Computed values

crystal & space group & functional & result \\
\hline
MnZrGe & Pnma & DFT (r2SCAN) & elongation of the equilibrium shape 1.04; flatness of the equilibrium shape 1.01; share of the equilibrium shape on its main form of face 35 %; mean surface energy of the equilibrium shape 1.78 J/m²; formation energy of a 5 nm particle -0.465 eV per atom; sphericity of the equilibrium shape 0.94 \\
chalcopyrite magnesium germanium diphosphide & - & r2SCAN+rVV10 & elongation of the equilibrium shape 1; flatness of the equilibrium shape 1.04; share of the equilibrium shape on its main form of face 42 %; mean surface energy of the equilibrium shape 0.97 J/m²; formation energy of a 5 nm particle -0.222 eV per atom; sphericity of the equilibrium shape 0.95 \\
Co2Pt9 & C2/m & DFT (r2SCAN) & elongation of the equilibrium shape 1; flatness of the equilibrium shape 1.01; mean surface energy of the equilibrium shape 1.81 J/m²; formation energy of a 5 nm particle 0.126 eV per atom; sphericity of the equilibrium shape 0.91 \\
ordered Hf₀.₅Zr₄.₅In & P4/mmm & r2SCAN+rVV10 & elongation of the equilibrium shape 1; flatness of the equilibrium shape 1.058; share of the equilibrium shape on its main form of face 30 %; mean surface energy of the equilibrium shape 1.88 J/m²; formation energy of a 5 nm particle 0.149 eV per atom; sphericity of the equilibrium shape 0.95 \\
BeZn₄S₅ & I4̄m2 & r2SCAN+rVV10 & elongation of the equilibrium shape 1; flatness of the equilibrium shape 1.01; share of the equilibrium shape on its main form of face 69 %; mean surface energy of the equilibrium shape 0.688 J/m²; formation energy of a 5 nm particle -0.904 eV per atom; sphericity of the equilibrium shape 0.90 \\